Compound & Space group & Case & Functional & Remark & Surface energy [J m-2] \\
\hline
Ca₂WO₅ (210) & Pna2₁ & - & r²SCAN+U & - & 0.8 \\
La₂PtSn₂ (010) & C2/m & 4.6 Å thin film & HSE06 & doubtful: it includes the strain energy of another functional's geometry & 1.1 \\